Simulation summary

With r²SCAN, we obtain for monoclinic Al2GaAg8 in C2/m, #12 a mean imaginary part of the interband dielectric function from 800 to 2500 nm of 36.
Calculations on Ir2GaAl in P4/mmm with r²SCAN yield an electronic density of states N(EF) with SO coupling of 0.24 per eV per atom.